Within r2SCAN meta-GGA, Nb3VS6 in #182 (remark: the magnetic order is undecided) is found to have a total magnetic moment per atom of 0.0 μB per atom.

Nd3Cu3Sb4 in #220 was studied in r²SCAN+rVV10 (remark: 4f moments left out), where its total magnetic moment per atom equals 0.0 μB per atom.

Th7In9 in #38 was studied in DFT (PBE), where its total magnetic moment per atom equals 0.0 μB per atom.

Within r2SCAN meta-GGA, TlAs in P21/m is found to have a total magnetic moment per atom of 0.0 μB per atom.

YTiGe in #129 was studied in r2SCAN meta-GGA, where its total magnetic moment per atom equals 0.2 μB per atom.

CsNaHfF6 in F-43m was studied in r2SCAN meta-GGA, where its total magnetic moment per atom equals 0.0 μB per atom.

NbO2Br in #62 was studied in r²SCAN+rVV10, where its total magnetic moment per atom equals 0.0 μB per atom.

Experimentally, TiBe1.5Cu0.5 (alloy, Fd-3m) has a saturation moment per atom of 0.08 μB (from spontaneous magnetization). Ti2CuBe3 in #166 was studied in r2SCAN meta-GGA, where its total magnetic moment per atom equals 0.4 μB per atom.

LiNi2FeO4 in #119 was studied in r²SCAN+U, where its total magnetic moment per atom equals 0.0 μB per atom.

Within r²SCAN+rVV10, Ba3Cd2As4 in #12 is found to have a total magnetic moment per atom of 0.0 μB per atom.

ZrSnO4 in #30 was studied in r2SCAN meta-GGA, where its total magnetic moment per atom equals 0.0 μB per atom.

KAlSi2S6 in #1 was studied in r2SCAN meta-GGA, where its total magnetic moment per atom equals 0.0 μB per atom.